First-principles data

Task: estimate the r2SCAN+U result for MgFeF6 (#2).
Answer: bulk modulus 29 GPa

Task: estimate the r2SCAN+rVV10 result for WN (10-10) on top of NiSb (10-11).
Answer: interface separation energy 1.71 J/m^2, shortest distance across the interface 1.97 Å and contact potential difference (CPD) 0.587 eV

Q: What does r²SCAN give for Rb2USi4O12 (P-1)?
A: The root-mean-square displacement of Rb along one axis at 0 K is 0.060 Å, the root-mean-square displacement of U along one axis at 0 K is 0.030 Å, the root-mean-square displacement of Si along one axis at 0 K is 0.043 Å and the root-mean-square displacement of O along one axis at 0 K is 0.064 Å.

Task: estimate the DD-PBE0 result for Al5P2AsN2 (#119) (P = 3 GPa).
Answer: calculated E_g 1.90 eV

Q: What does r²SCAN give for LiScPtSi (#216)?
A: The density is 7.75 g/cc, the energy relative to competing phases is -19 meV/atom and the cohesive energy of the solid is 4.97 eV atom⁻¹.

Q: What does LDA give for Ca2CdAg (#123) (remark: doubtful: it includes the strain energy of another functional's geometry)?
A: The formation energy referenced to the Pm-3m phases of CaAg and CaCd is 19.13 meV/atom.

Task: estimate the r2SCAN+rVV10 result for Y2AgAuSe4 (#187).
Answer: electron eff. mass (ab plane) 0.91 m₀ and effective electron mass in the c direction 0.26 m₀

Task: estimate the r²SCAN result for YFeGa2 (#65).
Answer: V_zz at the Y nucleus 3.56 ×10²¹ V/m², η of the EFG at Y 0.19, V_zz at the Fe nucleus 1.67 ×10²¹ V/m² and η of the EFG at Fe 0.68